Computed values

inverse perovskite LiSrH3 in Pm-3m
functional: SCAN
volume of the conventional unit cell: 54.43 Å³
number of atoms in the cell: 5
volume per atom: 10.89 Å³